* silicon monotelluride (SiTe) in #36: r²SCAN+rVV10 average on-site force constant of Si 193 N/m, average on-site force constant of Te 111 N/m
* Cs₂Sr₂C₃O₉ in #199: r²SCAN average on-site force constant of Cs 48 N/m, average on-site force constant of Sr 106 N/m, average on-site force constant of C 886 N/m, average on-site force constant of O 371 N/m
* Cu₄MgY in #216: r²SCAN average on-site force constant of Y 115 N/m, average on-site force constant of Mg 74 N/m, average on-site force constant of Cu 90 N/m
* W₇Ta in #123: r²SCAN average on-site force constant of Ta 321 N/m, average on-site force constant of W 305 N/m
* ZrGeSe3S in Cmc21: r²SCAN+rVV10 average on-site force constant of Zr 223 N/m, average on-site force constant of Ge 158 N/m, average on-site force constant of Se 129 N/m, average on-site force constant of S 137 N/m
* RhSbO₄ in #14: r²SCAN average on-site force constant of Rh 503 N/m, average on-site force constant of Sb 536 N/m, average on-site force constant of O 266 N/m
* RuAl2 in I4/mmm: r²SCAN average on-site force constant of Ru 259 N/m, average on-site force constant of Al 168 N/m
* Ca₅SeS₄ in #12: r²SCAN average on-site force constant of Ca 87 N/m, average on-site force constant of Se 98 N/m, average on-site force constant of S 89 N/m
* Bi2Sn3Se6 in R-3m: r²SCAN+rVV10 average on-site force constant of Bi 80 N/m, average on-site force constant of Sn 47 N/m, average on-site force constant of Se 63 N/m
* ZnBiCa₂O₅ in #36: r²SCAN average on-site force constant of Ca 119 N/m, average on-site force constant of Bi 261 N/m, average on-site force constant of Zn 165 N/m, average on-site force constant of O 125 N/m
* L12 Rh₃Ti: r²SCAN average on-site force constant of Ti 108 N/m, average on-site force constant of Rh 183 N/m
* NaZnPO4 in P21/c: r²SCAN average on-site force constant of Na 58 N/m, average on-site force constant of Zn 192 N/m, average on-site force constant of P 1022 N/m, average on-site force constant of O 345 N/m
* V₄S₉Br₄ in #129: r²SCAN+rVV10 average on-site force constant of V 253 N/m, average on-site force constant of S 184 N/m, average on-site force constant of Br 77 N/m
* NpCuKS₃ in #63: r²SCAN average on-site force constant of K 26 N/m, average on-site force constant of Cu 78 N/m, average on-site force constant of Np 207 N/m, average on-site force constant of S 109 N/m
* InMnLa₃S₇ in #173: r²SCAN average on-site force constant of La 108 N/m, average on-site force constant of Mn 69 N/m, average on-site force constant of In 177 N/m, average on-site force constant of S 101 N/m
* Ag₂BaGeTe₃Se in #1: r²SCAN+rVV10 average on-site force constant of Ag 48 N/m, average on-site force constant of Ba 50 N/m, average on-site force constant of Ge 177 N/m, average on-site force constant of Te 93 N/m, average on-site force constant of Se 95 N/m
* fluorite-type strontium difluoride: r²SCAN average on-site force constant of Sr 134 N/m, average on-site force constant of F 75 N/m
* MoIr3 in P63/mmc: r²SCAN average on-site force constant of Mo 260 N/m, average on-site force constant of Ir 270 N/m
* TlNa₃O₂ in #62: r²SCAN average on-site force constant of Na 57 N/m, average on-site force constant of Tl 120 N/m, average on-site force constant of O 96 N/m
* Sr2(SeO4)F2 in C2/c: r²SCAN average on-site force constant of Sr 116 N/m, average on-site force constant of Se 967 N/m, average on-site force constant of O 263 N/m, average on-site force constant of F 74 N/m
* HfLa₂O₅ in #62: r²SCAN average on-site force constant of La 191 N/m, average on-site force constant of Hf 371 N/m, average on-site force constant of O 157 N/m
* Al₄CoZnO₈ in #216: r²SCAN+U average on-site force constant of Zn 200 N/m, average on-site force constant of Co 234 N/m, average on-site force constant of Al 331 N/m, average on-site force constant of O 279 N/m
* BaGeAs₂O₈ in #12: r²SCAN average on-site force constant of Ba 79 N/m, average on-site force constant of Ge 427 N/m, average on-site force constant of As 789 N/m, average on-site force constant of O 283 N/m
* ThLi₂P₂ in #164: r²SCAN average on-site force constant of Li 42 N/m, average on-site force constant of Th 165 N/m, average on-site force constant of P 109 N/m